At the PBEsol level, Hf3CP2 in Immm, orthorhombic shows a conventional cell volume of 188.5 Å³ and a number of atoms in the cell of 12.
According to PBE, Sc2O3 (scandium oxide) in C2/m, monoclinic has a conventional cell volume (20 atoms) of 265.1 Å³ and a volume per atom of 13.25 Å³.
At the GFN1-xTB (tight binding) level, ordered Ga0.75In0.25P in R3m, rhombohedral shows a conventional cell volume (hexagonal axes, 24 atoms) of 555.5 Å³ and a volume per atom of 23.15 Å³.
According to r2SCAN, Ga3Pd4Ca4 in C2/c, monoclinic has a conventional cell volume (Z = 4) of 920.5 Å³.
According to optB88-vdW, In6S7 (hexaindium heptasulfide) in P2_1/m, monoclinic has a conventional cell volume (26 atoms) of 617.0 Å³ and a volume per atom of 23.73 Å³.
At the r²SCAN+rVV10 level, SnBr2 (tin(II) bromide) in P4_322, tetragonal shows a conventional cell volume (Z = 4) of 424.3 Å³.
According to r²SCAN+rVV10, GaYBa2Te5 in Cmc2_1, orthorhombic has a conventional cell volume of 1274 Å³ and a number of atoms in the cell of 36.
According to MACE-MPA-0 (machine-learned potential), ReMoSr2O6 in Fm-3m, cubic has a conventional cell volume of 534.5 Å³ and a number of formula units Z of 4.
According to PBEsol, CrTiNa2O6 in P4/mmm, tetragonal has a conventional cell volume of 105.8 Å³, a number of atoms in the cell of 10 and a volume per atom of 10.58 Å³.
According to PBEsol, GaIn2SbAs2 in Cm, monoclinic has a conventional cell volume (12 atoms) of 339.0 Å³.
According to r²SCAN+rVV10, C2H5K2NO5S2 in P2_1/c, monoclinic has a conventional cell volume of 831.6 Å³ and a number of formula units Z of 4.
According to BEEF-vdW, chalcopyrite FeAgSe2 in I-42d, tetragonal has a conventional cell volume (Z = 4) of 399.1 Å³.
At the HISS level, Ga2Pt3Sr in P6/mmm, hexagonal shows a conventional cell volume (6 atoms) of 109.3 Å³.
According to PET-OMat-S (machine-learned potential), Cu6Ca2P5 in I4/mmm, tetragonal has a conventional cell volume (Z = 2) of 395.1 Å³ and a volume per atom of 15.20 Å³.
According to LDA, CuPt-ordered Ga2PAs has a conventional cell volume (hexagonal axes) of 254.0 Å³ and a number of formula units Z of 3.
At the PBEsol level, SnGe in P63mc shows a conventional cell volume of 114.0 Å³ and a number of formula units Z of 2.
According to TM, HgPdTi4 in P4/mmm, tetragonal has a conventional cell volume (Z = 1) of 101.2 Å³.
According to PBE, Al4Ni3Ag in R-3m has a conventional cell volume (hexagonal axes) of 326.6 Å³, a number of formula units Z of 3 and a volume per atom of 13.61 Å³.
At the r2SCAN level, rock-salt yttrium nitride in Fm-3m, cubic shows a conventional cell volume of 117.4 Å³, a number of atoms in the cell of 8 and a volume per atom of 14.68 Å³.
According to OFR2, Mo4WTa in Cmmm, orthorhombic has a conventional cell volume of 189.9 Å³, a number of formula units Z of 2 and a volume per atom of 15.82 Å³.
At the PBEsol level, Sn3TeSe3S2 in R3, rhombohedral shows a conventional cell volume (hexagonal axes, 27 atoms) of 701.9 Å³.
At the r2SCAN level, Pb13Ir4Sr3 in Pm-3n, cubic shows a conventional cell volume (40 atoms) of 1062 Å³.
At the PBEsol level, CaHfO3 (calcium hafnate) in C2/m, monoclinic shows a conventional cell volume of 277.2 Å³ and a number of atoms in the cell of 20.
According to HSE06, Ba3Zn3TeO14P2 in P321, trigonal has a conventional cell volume (23 atoms) of 333.3 Å³.